Simulation summary

| compound | space group | method | remark | result |
|---|---|---|---|---|
| Na2FeO3 | C2/c, #15 | r²SCAN+U | - | cell volume V (24 atoms) 296.6 Å³ |
| Hf2V2CN3 | P4/mmm, #123 | r2SCAN meta-GGA | doubtful | unit cell volume (8 atoms) 85.32 Å³ |
| Mn4IrPt2Ga | I-4m2, #119 | r2SCAN meta-GGA | - | cell volume V 231.2 Å³; number of formula units Z 2 |
| ZrTaSiGe | Pmm2, #25 | DFT (PBEsol) | - | volume of the conventional unit cell (8 atoms) 135.6 Å³; volume per atom 16.95 Å³ |
| NbSnS3Se | Pm, #6 | rev-vdW-DF2 | - | volume of the conventional unit cell (Z = 1) 137.5 Å³ |
| Mn2Ni5Co | P3m1, #156 | r2SCAN meta-GGA | - | conventional cell volume 92.16 Å³; number of atoms in the cell 8 |
| NaSc3Se4 | R-3m, #166 | r2SCAN meta-GGA | - | unit-cell volume (hexagonal axes) 518.6 Å³; number of atoms in the cell 24 |
| Nb3GaC2 | P63/mmc, #194 | PET-OMAD-S (machine-learned potential) | - | cell volume (12 atoms) 157.8 Å³ |
| TiAg | Pm-3m, #221 | r2SCAN meta-GGA | - | volume of the conventional unit cell 34.91 Å³; number of formula units Z 1 |
| FeCu3 | P4/mmm, #123 | PET-OMat-S (machine-learned potential) | doubtful | unit cell volume (Z = 1) 47.92 Å³ |
| Lu2InC | P63/mmc, #194 | r2SCAN meta-GGA | - | cell volume V 167.5 Å³; number of formula units Z 2 |
| CoNiSi4 | R-3m, #166 | GFN1-xTB (tight binding) | - | volume of the unit cell (hexagonal axes, 18 atoms) 255.3 Å³ |